formula	functional	ideal work of separation [J m-2]	closest atomic contact across the interface [Å]	interface dipole Δ [eV]
Pnma GeS(001) on Cmc21 Si2N2O(110)	r2SCAN+rVV10	0.97	1.84	-0.87